Crystal  Symmetry  Case  Theory  Lowest zone-centre optic mode frequency (negative when imaginary) [1/cm]
HZnOF  Pnma  strained +1.5% in shear between [100] and [010]  DFT-r2SCAN  71.12
lanthanum diselenide  C2/m  -  PET-OMat-S (machine-learned potential)  52.92
magnesium boronitride  P4/mmm  external pressure of 12 GPa  PET-MAD-S 1.6 (machine-learned potential)  151.5
lithium hexafluoroniobate  Fm3̄m  -  DFT (LDA)  -49.53